Simulation summary

Fe1 Li2 Ni1 O4 (P2/m, no. 10) by r2SCAN+U => conventional cell volume 70.32 Å³, number of atoms in the cell 8
Ag7 Au1 Cu1 (Cm, no. 8) by r2SCAN+SOC => conventional cell volume (Z = 2) 300.1 Å³, volume per atom 16.67 Å³
MgZnSn2O6 (Cm) by MACE-MPA-0 (machine-learned potential) => conventional cell volume 256.6 Å³, number of formula units Z 2
S5 V2 (Pmmn, no. 59) by PET-OMat-S (machine-learned potential) => conventional cell volume (Z = 2) 382.0 Å³, volume per atom 27.29 Å³
Hf1 N2 Nb1 Zr1 (R3m, no. 160) by MS0 => conventional cell volume (hexagonal axes, Z = 3) 201.1 Å³
Y2ScN3 (P-3m1) by HSE06 => conventional cell volume (6 atoms) 80.70 Å³, volume per atom 13.45 Å³
S7 Ti1 W1 Zr1 (Pm, no. 6) by r2SCAN+rVV10 => conventional cell volume (Z = 2) 403.8 Å³, volume per atom 20.19 Å³
CaHg2 (P6/mmm) by PBEsol => conventional cell volume (3 atoms) 73.94 Å³, volume per atom 24.65 Å³
Al2 Ge1 Ni2 (P-3m1, no. 164) by MACE-MPA-0 (machine-learned potential) => conventional cell volume 69.01 Å³, number of formula units Z 1
Bi4Te3S3 (R3m) by r2SCAN+D4 => conventional cell volume (hexagonal axes, 30 atoms) 918.0 Å³
Cs1 I3 Sc1 (P6_3/mmc, no. 194) by r2SCAN => conventional cell volume 418.1 Å³, number of atoms in the cell 10, volume per atom 41.81 Å³
PdInNiSn2 (P3m1) by r2SCAN => conventional cell volume 97.62 Å³, number of formula units Z 1, volume per atom 19.52 Å³
S1 Se1 Sn4 Te2 (R3m, no. 160) by PET-OMat-S (machine-learned potential) => conventional cell volume (hexagonal axes) 711.3 Å³, number of formula units Z 3
Al2 As1 Sb1 (R3m, no. 160) by PBEsol+D3(BJ) => conventional cell volume (hexagonal axes) 307.6 Å³, number of atoms in the cell 12
Ge2 Ru5 Si3 (P2/m, no. 10) by MACE-MPA-0 (machine-learned potential) => conventional cell volume 131.1 Å³, number of formula units Z 1
Ruddlesden-Popper Ba2SnO4 (I4/mmm) by vdW-DF-cx => conventional cell volume (14 atoms) 233.9 Å³, volume per atom 16.71 Å³
VCoAs (Pnma) by PBEsol => conventional cell volume 148.3 Å³, number of atoms in the cell 12
WMoO6 (Cmm2) by PBE => conventional cell volume 461.4 Å³, number of atoms in the cell 32
Cd4SSe3 (Amm2) by PET-OMat-S (machine-learned potential) => conventional cell volume 462.8 Å³, number of atoms in the cell 16, volume per atom 28.92 Å³
F1 Ga1 O2 Sn1 (P4mm, no. 99) by r2SCAN => conventional cell volume (Z = 1) 68.70 Å³, volume per atom 13.74 Å³
Li1 Mn3 Se4 (I-42m, no. 121) by r2SCAN => conventional cell volume 386.9 Å³, number of atoms in the cell 16
KNaTa2O6 (Fm-3m) by PBEsol => conventional cell volume 500.6 Å³, number of formula units Z 4
Cu1 O6 Ti2 Zn1 (Pc, no. 7) by r2SCAN+U => conventional cell volume 205.0 Å³, number of atoms in the cell 20
K1 N4 P1 W1 (I-4, no. 82) by PBE => conventional cell volume (Z = 2) 253.5 Å³